Computed values

1. Zr4CuZn [P4/mmm]: DFT (r2SCAN) (remark: without LO-TO splitting) top zone-centre optical mode 208 cm⁻¹
2. AgIn$_{0.35}$Al$_{0.65}$Te$_{2}$ [I-42d], random-alloy phase: hybrid DFT (HSE06) calculated band gap with SOC 1.47 eV, calculated band-gap bowing 0.39 eV
3. CaBa$_{2}$C$_{6}$O$_{6}$N$_{6}$ [R-3], p-type transport: r2SCAN + SOC (remark: The holes are so heavy that they may hop rather than move in bands, which the calculation assumes) peak relaxation-time-normalized power factor at 300 K 10 ×10¹⁰ W/(m K² s), peak relaxation-time-normalized power factor at 600 K 11 ×10¹⁰ W/(m K² s), peak relaxation-time-normalized power factor at 900 K 10 ×10¹⁰ W/(m K² s)
4. CaK$_{2}$SiS$_{4}$ [Pc]: hybrid DFT (HSE06) E$_{form}$ -1.40 eV per atom
5. Hf$_{2}$AlLiO$_{6}$ [Pmm2]: revTPSS (remark: doubtful: it includes the strain energy of another functional's geometry) E$_{form}$ -2.86 eV per atom
6. Zr$_{2}$PuPaN$_{4}$ [P2/m]: DFT (r2SCAN) density of states at the Fermi level with spin-orbit coupling 0.54 per eV per atom
7. wolframite TaInO$_{4}$ [P2/c]: hybrid DFT (HSE06) calculated smallest direct band-gap energy E$_{g}$,dir 5.49 eV
8. CdBiTeI$_{3}$ [P3m1], temperature: 900, bands: hse06, carriers: electrons, doping: 19: phonons at Γ and the response to a field (r2SCAN) ε$_{static}$ as supplied to AMSET 16.7, ħω_po 15 meV